{"compound": "PdCu2", "space_group": "C2/m", "method": "r²SCAN", "distance between the nearest palladium and copper atoms [Å]": 2.55, "Cu–Cu nearest-neighbor distance [Å]": 2.56}